First-principles data

CoIr<sub>2</sub> (Pnma) by r²SCAN => energy above hull 53 meV/atom, cohesive energy 6.27 eV/atom, states at Fermi level 1.01 per eV per atom, unenhanced Sommerfeld coefficient 7.11 mJ/(mol K²), density 18.53 g/cm³, formation energy with spin-orbit coupling 0.042 eV/atom
AgMn2InSe4 (I-42m) by r2SCAN+rVV10 => isochoric heat capacity (50 K) 80.8 J/(mol K), isochoric heat capacity (100 K) 140.8 J/(mol K), isochoric heat capacity (200 K) 180.8 J/(mol K), isochoric heat capacity (298 K) 190.4 J/(mol K), isochoric heat capacity (600 K) 197.6 J/(mol K), isochoric heat capacity (1000 K) 198.4 J/(mol K)
PdZn<sub>3</sub> (I4/mmm) by r²SCAN => energy above hull 19 meV/atom, cohesive energy 2.49 eV/atom, states at Fermi level 0.27 per eV per atom, unenhanced Sommerfeld coefficient 2.56 mJ/(mol K²), density 9.07 g/cm³
L12 YPd<sub>3</sub> (Pm-3m) by r²SCAN => electron phonon coupling lambda 0.11, three lowest branches share of lambda 34 %, superconducting temperature 0.00 K, superconducting temperature anisotropic 0.00 K, Sommerfeld coefficient with phonon enhancement 2.8 mJ/(K² mol of formula units), states of both spins at Fermi level 0.27 per eV per atom [experiment: Sommerfeld coefficient = 3.48 mJ/(mol K²) (polycrystal, low-temperature specific heat)]
chromium germanium carbide MAX phase (Cr2GeC) by r²SCAN => energy above hull 0.0 meV/atom, cohesive energy 4.66 eV/atom, states at Fermi level 0.71 per eV per atom, unenhanced Sommerfeld coefficient 6.68 mJ/(mol K²), density 6.57 g/cm³ [experiment: Sommerfeld coefficient = 26.12 mJ/(mol K²) (Cr2AlC type, specific heat), density = 6.88 g/cm³]
Ac3CoMn2O9 (P-3m1) by r2SCAN+U => energy above hull 18 meV/atom, states at Fermi level 0.10 per eV per atom, unenhanced Sommerfeld coefficient 3.6 mJ/(mol K²), density 8.91 g/cm³, formation energy with spin-orbit coupling -2.883 eV/atom
Cd(CH<sub>4</sub>N<sub>2</sub>S)<sub>2</sub>(SCN)<sub>2</sub>·2H<sub>2</sub>O (P-1) by r2SCAN+rVV10 => vibrational entropy (50 K) 61 J/(mol K), vibrational entropy (100 K) 162 J/(mol K), vibrational entropy (200 K) 336 J/(mol K), vibrational entropy (298 K) 473 J/(mol K), vibrational entropy (600 K) 780 J/(mol K), vibrational entropy (1000 K) 1058 J/(mol K)
Pb(IO3)2 (Pbcn) by r2SCAN+rVV10 => isochoric heat capacity (50 K) 50.4 J/(mol K), isochoric heat capacity (100 K) 99.0 J/(mol K), isochoric heat capacity (200 K) 151.2 J/(mol K), isochoric heat capacity (298 K) 179.1 J/(mol K), isochoric heat capacity (600 K) 209.7 J/(mol K), isochoric heat capacity (1000 K) 218.7 J/(mol K)
Al<sub>4</sub>PAs<sub>3</sub> (I-42m) by r²SCAN => lowest optical phonon at the zone centre (negative if imaginary) 114.3 cm⁻¹, mean linear thermal expansion coefficient at 300 K 3.839 10⁻⁶/K, mean Grüneisen parameter at 300 K 0.572, heat capacity at constant pressure at 300 K 172.96 J/(mol K), entropy at 298.15 K 200.16 J/(mol K)
SnNbS<sub>2</sub> (P6<sub>3</sub>/mmc) by r2SCAN, harmonic, at constant volume => harmonic heat capacity at 298 K by r2SCAN 89.2 J/(mol K)
gamma-LiFeO2 (I41/amd) by r2SCAN+U => isochoric heat capacity (50 K) 5.6 J/(mol K), isochoric heat capacity (100 K) 24.0 J/(mol K), isochoric heat capacity (200 K) 58.8 J/(mol K), isochoric heat capacity (298 K) 76.4 J/(mol K), isochoric heat capacity (600 K) 92.8 J/(mol K), isochoric heat capacity (1000 K) 97.2 J/(mol K) [experiment: LiFeO2 (phase not stated): heat capacity = 82.64 J/(mol K) (296.01 K)]
Na4Mn3ZrSe8 (R-3m) by r²SCAN => energy above hull 17 meV/atom, cohesive energy 3.68 eV/atom, states at Fermi level 0.41 per eV per atom, unenhanced Sommerfeld coefficient 15.5 mJ/(mol K²), density 4.58 g/cm³
LaAg3Sb2 (P4/nmm) by PET-MAD, harmonic, on a structure that the potential relaxed and DFT didn't => ratio of the lowest phonon gap's upper edge to its lower (1 if there is no gap) by a learned potential 1, zero-point energy by a learned potential 17.6 meV per atom, vibrational entropy at 298 K by a learned potential 278.4 J/(mol K)
Sc<sub>5</sub>Al<sub>4</sub> (C2/m) by r²SCAN => energy above hull 98 meV/atom, cohesive energy 4.18 eV/atom, states at Fermi level 0.76 per eV per atom, unenhanced Sommerfeld coefficient 16.11 mJ/(mol K²), density 2.85 g/cm³
Sc<sub>2</sub>InGa (P4/mmm) by r²SCAN => energy above hull 28 meV/atom, cohesive energy 3.92 eV/atom, states at Fermi level 0.60 per eV per atom, unenhanced Sommerfeld coefficient 5.68 mJ/(mol K²), density 5.58 g/cm³
NbVCSe2 (P3m1) by r2SCAN+rVV10 => energy above hull 95 meV/atom, cohesive energy 5.78 eV/atom, states at Fermi level 0.21 per eV per atom, unenhanced Sommerfeld coefficient 2.50 mJ/(mol K²), density 6.46 g/cm³
Nb<sub>4</sub>NiC<sub>2</sub> (Cmcm) by r²SCAN => energy above hull 21 meV/atom, cohesive energy 7.04 eV/atom, states at Fermi level 0.59 per eV per atom, unenhanced Sommerfeld coefficient 9.73 mJ/(mol K²), density 8.02 g/cm³
Co3Cu (P4/mmm) by PBEsol+DMFT => electronic heat capacity coefficient γ 40.32 mJ/(mol K²)
CrAl<sub>12</sub> (001) (Im-3), d<sub>slab</sub> = 11.2 Å by PBEsol+DMFT => electronic heat capacity coefficient γ 19.27 mJ/(mol K²)
RuAu2O5 (I4mm) by PBEsol+DMFT => electronic heat capacity coefficient γ 5.360 mJ/(mol K²)
La3Ni2As2N3 (I4/mmm) by r²SCAN => energy above hull 0.0 meV/atom, cohesive energy 5.25 eV/atom, states at Fermi level 0.36 per eV per atom, unenhanced Sommerfeld coefficient 8.4 mJ/(mol K²), density 7.30 g/cm³
LiBaCuAs<sub>2</sub> (I-4m2) by r²SCAN => energy above hull 6 meV/atom, cohesive energy 3.47 eV/atom, states at Fermi level 0.11 per eV per atom, unenhanced Sommerfeld coefficient 1.30 mJ/(mol K²), density 5.76 g/cm³
ScZn<sub>2</sub>Si (P4/mmm) by r²SCAN => energy above hull 60 meV/atom, cohesive energy 3.31 eV/atom, states at Fermi level 0.25 per eV per atom, unenhanced Sommerfeld coefficient 2.32 mJ/(mol K²), density 5.40 g/cm³
β-LiRhO<sub>2</sub> by r²SCAN => vibrational entropy (50 K) 2.8 J/(mol K), vibrational entropy (100 K) 13.2 J/(mol K), vibrational entropy (200 K) 42.8 J/(mol K), vibrational entropy (298 K) 70.4 J/(mol K), vibrational entropy (600 K) 130.8 J/(mol K), vibrational entropy (1000 K) 179.6 J/(mol K)
B19 MoRh by r²SCAN => isochoric heat capacity (50 K) 10.0 J/(mol K), isochoric heat capacity (100 K) 30.2 J/(mol K), isochoric heat capacity (200 K) 43.6 J/(mol K), isochoric heat capacity (298 K) 46.8 J/(mol K), isochoric heat capacity (600 K) 49.2 J/(mol K), isochoric heat capacity (1000 K) 49.6 J/(mol K)
Cu<sub>3</sub>Se<sub>2</sub> (R32) by r²SCAN => energy above hull 39 meV/atom, cohesive energy 3.50 eV/atom, states at Fermi level 0.81 per eV per atom, unenhanced Sommerfeld coefficient 9.55 mJ/(mol K²), density 6.88 g/cm³ [experiment: Cu3Se2 (umangite, P-421m): density = 6.604 g/cm³ (X-ray density)]
Hf<sub>2</sub>CoCuSn<sub>2</sub> (P3m1) by r²SCAN => energy above hull 9 meV/atom, cohesive energy 5.01 eV/atom, states at Fermi level 0.11 per eV per atom, unenhanced Sommerfeld coefficient 1.56 mJ/(mol K²), density 10.88 g/cm³, formation energy with spin-orbit coupling -0.365 eV/atom
Ga4TiO8 (C2/m) by r2SCAN, harmonic, at constant volume => harmonic heat capacity at 298 K by r2SCAN 237 J/(mol K)
MnCoNi<sub>2</sub>Al<sub>4</sub> (P4/mmm) by PBEsol+DMFT => electronic heat capacity coefficient γ 18.312 mJ/(mol K²)
La2PdZnAs2O2 (P-4m2), +0.8% biaxial strain in the (110) plane by PBEsol+DMFT => electronic heat capacity coefficient γ 10.184 mJ/(mol K²)
Co<sub>3</sub>Si<sub>5</sub> (R-3m) by PET-MAD, harmonic, at constant volume, on a structure that the potential relaxed and DFT didn't => harmonic heat capacity at 298 K by a learned potential 169.6 J/(mol K)
Cu<sub>4</sub>Al with Zn substituted for 1 of the 4 Al atoms by r²SCAN => volume change on forming from the elements -0.744 %, heat of formation -0.0886 eV/atom, energy above competing phases 0.044 eV/atom